Simulation summary

rhombohedral SrPbTe2 in R-3m by r2SCAN -> conventional cell volume (hexagonal axes, Z = 3) 438.4 Å³, volume per atom 36.53 Å³
Zr2N2O in C2/m by BEEF-vdW -> conventional cell volume (20 atoms) 301.1 Å³
(CH3Cl)2(Cl2) in P-1 by rev-vdW-DF2 -> conventional cell volume 179.9 Å³, number of atoms in the cell 12
rhombohedral Zn3CdC4N8 in R-3m by PBEsol -> conventional cell volume (hexagonal axes) 534.4 Å³, number of formula units Z 3, volume per atom 11.13 Å³